Task: estimate the r²SCAN with HSE06's shift result for a-Y–Ta–Hf–Sr–O (18.9 at.% Y, 9.6 at.% Ta, 5 at.% Hf, 2.1 at.% Sr and 64.4 at.% O) (remark: a learned potential made the glass).
Answer: calculated E_Tauc 5.10 eV and refractive index (633 nm) 2.030

Task: estimate the r²SCAN with HSE06's shift result for amorphous Si63Mg28B9 oxide (remark: a learned potential made the glass).
Answer: calculated E_Tauc 6.449 eV and refractive index (633 nm) 1.549

Task: estimate the r²SCAN with HSE06's shift result for a-Hf–Zr–Si–O (17.3 at.% Hf, 10.3 at.% Zr, 5.7 at.% Si and 66.7 at.% O) (remark: a learned potential made the glass).
Answer: calculated E_Tauc 5.458 eV and refractive index (633 nm) 2.018

Task: estimate the r²SCAN with HSE06's shift result for amorphous Ge35As15Sb5Te45 (remark: a learned potential made the glass; this method failed a lab check: Tauc gap, between like materials).
Answer: calculated E_Tauc 0.521 eV